First-principles data

CrNi9V2 in #123 / r2SCAN meta-GGA / states at the Fermi level per eV per atom of its element (V 3d): 0.93 / states at the Fermi level per eV per atom of its element (Cr 3d): 0.87 / states at the Fermi level per eV per atom of its element (Ni 3d): 0.29
Ni9SnTa2 in #123 / r2SCAN meta-GGA / states at the Fermi level per eV per atom of its element (Ta 5d): 0.50 / states at the Fermi level per eV per atom of its element (Ni 3d): 0.35 / states at the Fermi level per eV per atom of its element (Sn 5s): 0.011 / states at the Fermi level per eV per atom of its element (Sn 5p): 0.55
Al5BaCuPd in #44 / r2SCAN meta-GGA / states at the Fermi level per eV per atom of its element (Ba 5d): 0.35 / states at the Fermi level per eV per atom of its element (Pd 4d): 0.15 / states at the Fermi level per eV per atom of its element (Cu 3d): 0.072 / states at the Fermi level per eV per atom of its element (Al 3p): 0.27
GeNSr3 in #221 / r2SCAN+rVV10 / states at the Fermi level per eV per atom of its element (Sr 4d): 0.43 / states at the Fermi level per eV per atom of its element (Ge 4s): 0.008 / states at the Fermi level per eV per atom of its element (Ge 4p): 2.04 / states at the Fermi level per eV per atom of its element (N 2p): 0.45